compound  space group  method  result
Ge₃Ni₅  C2/c, No. 15  PET-OMAD-S (machine-learned potential)  cell volume (Z = 4) 382.6 Å³
HfO₈Ti₂Zr  Pmm2, No. 25  SevenNet-0 (machine-learned potential)  cell volume (12 atoms) 158.0 Å³; volume per atom 13.17 Å³
B2 LaMg  Pm3̄m, No. 221  r2SCAN  cell volume (2 atoms) 62.86 Å³
BaIn₂Se₄  P4/nbm, No. 125  r2SCAN  cell volume 447.6 Å³; number of atoms in the cell 14